{"compound": "Tl3AsSeS2", "space_group": "Cm, monoclinic", "method": "DFT-PBEsol", "unit-cell volume (Z = 2) [Å³]": 370.7}
{"compound": "Pt3Li", "space_group": "Pm-3m, cubic", "method": "PET-OMat-S (machine-learned potential)", "volume of the conventional unit cell (Z = 1) [Å³]": 58.16}
{"compound": "CoRh4Si2", "space_group": "R-3m, rhombohedral", "method": "DFT-PBEsol", "volume of the unit cell (hexagonal axes, 21 atoms) [Å³]": 278.0}
{"compound": "Ni3Nb", "space_group": "P6_3/mmc, hexagonal", "method": "DFT-PBEsol", "cell volume (Z = 2) [Å³]": 95.16}
{"compound": "SnY4SbSe2", "space_group": "P2/m, monoclinic", "method": "DFT-PBEsol", "unit-cell volume (Z = 1) [Å³]": 207.9}
{"compound": "HfRu4Si3", "space_group": "Im-3m, cubic", "method": "PET-OMAD-S (machine-learned potential)", "conventional cell volume (16 atoms) [Å³]": 213.1}
{"compound": "sodium ferrate(V) (Na3FeO4)", "space_group": "P2/c, monoclinic", "method": "DFT (r2SCAN)", "unit cell volume [Å³]": 174.1, "number of formula units Z": 2}
{"compound": "ZrGe2N4", "space_group": "R3m, rhombohedral", "method": "DFT-PBEsol", "unit cell volume (hexagonal axes) [Å³]": 474.8, "number of atoms in the cell": 42}
{"compound": "Cr2WV", "space_group": "Fm-3m, cubic", "method": "DFT (r2SCAN)", "unit cell volume (Z = 4) [Å³]": 206.9}
{"compound": "Cu2PdMg4", "space_group": "R-3m, rhombohedral", "method": "DFT-PBEsol", "cell volume V (hexagonal axes, 21 atoms) [Å³]": 357.0}
{"compound": "kesterite-type ZnCu2GeTe4", "method": "PBEsol+U", "unit-cell volume (16 atoms) [Å³]": 424.7}
{"compound": "Cs2Np2PO4F7", "space_group": "P2_1/c, monoclinic", "method": "r2SCAN+U", "conventional cell volume [Å³]": 1054, "number of formula units Z": 4}
{"compound": "neodymium tetraboride (NdB4)", "space_group": "P4/mbm, tetragonal", "method": "DFT (r2SCAN)", "volume of the conventional unit cell (20 atoms) [Å³]": 216.0, "volume per atom [Å³]": 10.80}
{"compound": "HgCd2Te3", "space_group": "Cc", "method": "DFT (r2SCAN)", "volume of the unit cell (Z = 4) [Å³]": 846.2}
{"compound": "Pt3Ge2", "space_group": "Cmcm, orthorhombic", "method": "DFT-PBEsol", "cell volume V (20 atoms) [Å³]": 319.7}
{"compound": "SnY6SiC2", "space_group": "Fm-3m, cubic", "method": "MACE-MPA-0 (machine-learned potential)", "unit cell volume [Å³]": 914.6, "number of formula units Z": 4}
{"compound": "AlNbHfC", "space_group": "P6_3mc, hexagonal", "method": "PET-MAD-S 1.6 (machine-learned potential)", "conventional cell volume (Z = 2) [Å³]": 123.0, "volume per atom [Å³]": 15.38}
{"compound": "Sn4SiGe3", "space_group": "Cm, monoclinic", "method": "GFN1-xTB (tight binding)", "unit cell volume [Å³]": 449.8, "number of formula units Z": 2}
{"compound": "C16 CuAl2", "method": "DFT (r2SCAN)", "volume of the conventional unit cell (12 atoms) [Å³]": 172.5, "volume per atom [Å³]": 14.38}
{"compound": "wurtzite InN", "space_group": "P63mc", "method": "DFT (LDA)", "unit cell volume [Å³]": 60.40, "number of atoms in the cell": 4, "volume per atom [Å³]": 15.10}
{"compound": "magnesium germanium arsenide (MgGeAs2)", "space_group": "Pna2_1, orthorhombic", "method": "r2SCAN+rVV10", "unit cell volume [Å³]": 392.0, "number of formula units Z": 4}
{"compound": "Y5SbBi4", "space_group": "Immm, orthorhombic", "method": "SevenNet-l3i5 (machine-learned potential)", "volume of the conventional unit cell (Z = 2) [Å³]": 630.9}
{"compound": "Pd3PuK2H12", "space_group": "R-3m, rhombohedral", "method": "DFT (r2SCAN)", "unit cell volume (hexagonal axes, Z = 3) [Å³]": 622.6}
{"compound": "Zn2Pt3", "space_group": "P4/mmm, tetragonal", "method": "DFT (r2SCAN)", "unit-cell volume (10 atoms) [Å³]": 143.8, "volume per atom [Å³]": 14.38}